Simulation summary

compound & symmetry & functional & result \\
\hline
Pd-Ag compound PdAg$_3$ & Cmmm & r2SCAN meta-GGA & density 10.76 g/cm³; energy above competing phases 14 meV/atom; cohesive energy 3.24 eV/atom; states at Fermi level 0.28 per eV per atom \\
Rb$_6$BaCa$_4$Zr$_3$O$_{14}$ & C2 & r2SCAN meta-GGA & density 4.79 g/cm³; energy above competing phases 50 meV/atom; cohesive energy 5.34 eV/atom \\
indium monobismuthide (InBi) & P4/nmm & vdW-DF-cx & density 9.15 g/cm³; states at Fermi level 0.21 per eV per atom \\
LiSn2Te3 & Immm & r²SCAN+rVV10 & density 6.03 g/cm³; energy above competing phases 9 meV/atom; cohesive energy 3.16 eV/atom; states at Fermi level 0.40 per eV per atom \\